crystal  space group  case  functional  effective POP energy [meV]
lithium magnesium antimonide (LiMgSb)  P4/nmm  temperature: 900, bands: hse06, carriers: holes, doping: 19  phonons at Γ and the response to a field (r²SCAN+rVV10)  23